Computed values

According to PBEsol, CLi2P2 (space group I4/mmm, No. 139) (remark: doubtful) has a mean electronic relative permittivity of 8.884 and a long-wavelength refractive index (mean over directions) of 2.981.